Formula & Space group & System & Method & Remark & Result \\
\hline
LiPaCS & R-3m & - & r2SCAN & - & computed min. direct gap 0.90 eV; computed band gap including spin-orbit coupling 0.58 eV \\
CeSiI & P-3m1 & - & r²SCAN+rVV10 & - & abs(m$_{spin}$) on Ce (SOC) 0.94 Bohr magnetons \\
amorphous Al$_{2}$O$_{3}$/GaN heterojunction & - & - & r2SCAN & a learned potential made the glass & insulator density 2.84 g/cc; optical permittivity of the dielectric 2.61 \\
GaSb–MgS$_{0.4375}$Te$_{0.5625}$ heterointerface, coherently strained to (110)-oriented GaSb & - & - & HSE06 with spin–orbit coupling & this method failed a lab check: barrier for electrons & conduction band lineup (second layer measured from the first layer) 0.458 eV \\
zirconium silicate & #141 & fluorine-vacancy pair (F$_{\mathrm{O}}$–Va$_{\mathrm{Si}}$) & r2SCAN & F_O–v_Si(+1) can rearrange into a lower defect; the host may rearrange around F_O–v_Si(+1); F_O–v_Si can rearrange into a lower defect; v_Si(0) can rearrange into a lower defect; the host may rearrange around v_Si(0); v_Si can rearrange into a lower defect & E$_{bind}$ for F$_{\mathrm{O}}^{•}$ + Va$_{\mathrm{Si}}^{×}$ ⇌ (F$_{\mathrm{O}}$-Va$_{\mathrm{Si}}$)$^{•}$ (isolated defects minus complex) 2.01 eV \\
RhTa & #129 & - & PET-OMat-S (machine-learned potential) & - & B$_{0}$ 206 GPa \\
NbCuCs$_{2}$OTe$_{3}$ & #14 & antimony replacing tellurium & r²SCAN, against HSE06's band edges & - & acceptor charge transition level referenced to the VBM 1.35 eV; depth of the defect's deepest level from the nearer band edge 0.85 eV \\
Na8Ga2O7 & P21/c & Na on Ga's site, site 4e at 0.19 0.72 0.15 & r²SCAN with HSE06 band edges & further charges may be stable & emission linewidth at 300 K for hole capture by the -2 charge state 0.50 eV \\
MgSe$_{2}$(110) deposited on Si$_{3}$Ge(112) [diamond structure (110)] & - & - & r²SCAN+rVV10 & - & work of interfacial separation 1.36 J/m2; shortest interfacial contact distance 2.31 Å; interface dipole -0.149 eV \\
RbRh3S5 & C2/m & - & HSE06 & - & computed band-gap energy 1.16 eV \\
Ru$_{5}$Si$_{3}$ & #8 & - & r2SCAN & - & average volume of ruthenium atoms by Bader partitioning 15.2 Å3; average volume of silicon atoms by Bader partitioning 9.7 Å3 \\
CrP$_{5}$O$_{15}$ & #11 & - & HSE06 & - & max. abs. magnetic moment per Cr atom (within atomic spheres) 1.78 Bohr magnetons; max. abs. magnetic moment per O atom (within atomic spheres) 0.40 Bohr magnetons \\
Sr$_{2}$Fe$_{2}$P$_{3}$O$_{12}$F$_{2}$ & #2 & - & r²SCAN+U & - & NN P–O separation 1.50 Å; NN Fe–O separation 1.88 Å; NN Fe–F separation 2.08 Å; NN Sr–O separation 2.47 Å; NN Sr–F separation 2.51 Å \\
BiLaF$_{6}$ & #38 & positive charge carriers (holes) & HSE06 with spin–orbit coupling & - & maximum PF/τ at 300 K 21 ×10¹⁰ W/(m K² s); maximum PF/τ at 600 K 35 ×10¹⁰ W/(m K² s); maximum PF/τ at 900 K 41 ×10¹⁰ W/(m K² s) \\
Y$_{5}$Lu$_{3}$O$_{12}$ & #1 & - & r2SCAN & - & conduction-band Fröhlich electron–phonon coupling constant 1.84; electron polaron stabilization energy 135 meV; polaron-renormalized electron effective mass 0.73 m_e; Fröhlich electron-phonon coupling parameter for holes 5.82; average LO phonon energy 72 meV \\
FePd$_{3}$Mn$_{4}$ & #123 & - & PET-OMat-S (machine-learned potential) & - & min. optical phonon freq. at Γ (imag. as negative) 71.14 1/cm \\
Ir$_{6}$CrV & #187 & - & r2SCAN & - & Fermi-level density of states g(E$_{F}$) in the presence of SOC 0.58 per eV per atom; SOC-corrected cohesive energy 6.18 eV per atom \\
Co$_{4}$Fe$_{3}$Sb & #123 & - & r2SCAN & - & magnetic moment 2.04 μB per atom \\
IrCuSr$_{3}$O$_{6}$ & #15 & - & r2SCAN & - & vibrational Helmholtz energy A$_{vib}$ at 50 K 54 meV atom⁻¹; vibrational Helmholtz energy A$_{vib}$ at 100 K 51 meV atom⁻¹; vibrational Helmholtz energy A$_{vib}$ at 200 K 40 meV atom⁻¹; vibrational Helmholtz energy A$_{vib}$ at 298 K 20 meV atom⁻¹; vibrational Helmholtz energy A$_{vib}$ at 600 K -81 meV atom⁻¹; vibrational Helmholtz energy A$_{vib}$ at 1000 K -271 meV atom⁻¹ \\
Nb(110) deposited on ZnSiAs$_{2}$(101) & - & - & r²SCAN+rVV10 & - & shortest interfacial contact distance 2.56 Å; interface dipole 0.23 eV \\
Mg5Zn & Cm & - & r2SCAN & - & reflectance at 450 nm 91 %; reflectance at 550 nm 90 %; reflectance at 633 nm 90 %; reflectance at 650 nm 89 % \\
Rh2MnSe6 & C2/m & - & AM05 & - & magnetic moment 0.19 μB per atom \\
Ba6SrIr & C2/c & - & r2SCAN & - & formation energy per atom -0.16 eV per atom \\
half-Heusler RhZrSb & - & nitrogen replacing antimony & r²SCAN with HSE06 band edges & - & unpaired electron count at charge 0 0.00; unpaired electron count at charge -1 1; unpaired electron count at charge -2 0.00; unpaired electron count at charge -3 1 \\